DFT results

Compound  Case  Theory  Remark  ΔE_seg (bulk Si → interface) [eV]  Dopant-induced potential step at the CaF₂/Si interface (positive when CaF₂ bands rise relative to Si) [eV]
C in place of Si at the interface of CaF2 on Si(111)  1.95×10¹⁴ per cm²  HSE  an idealized interface; this method failed its lab check  -0.02  0.02